| crystal | space group | theory | result |
|---|---|---|---|
| orthorhombic WGeO4 | Pnna | PET-OMat-S (machine-learned potential) | cell volume V (Z = 4) 328.5 Å³ |
| Ta3Mo2Mn | Cmmm | r2SCAN | volume of the unit cell (24 atoms) 380.9 Å³; volume per atom 15.87 Å³ |
| La5As4Bi | R-3m | PET-OMat-S (machine-learned potential) | unit cell volume (hexagonal axes) 930.9 Å³; number of formula units Z 3 |
| Y4Ta20Bi4Sb7O4 | C2/m | r²SCAN+rVV10 | cell volume V (78 atoms) 1519 Å³ |
| cubic CuIn2O4 | Fd-3m | PBEsol | unit cell volume (56 atoms) 704.1 Å³ |
| MgZnIn4O8 | F-43m | r2SCAN | unit-cell volume 713.4 Å³; number of formula units Z 4 |
| CsInSnCl6 | P21 | HSEsol | unit-cell volume (18 atoms) 558.5 Å³ |
| triclinic C23H27BrO4 | P1 | r²SCAN+rVV10 | conventional cell volume (55 atoms) 507.1 Å³ |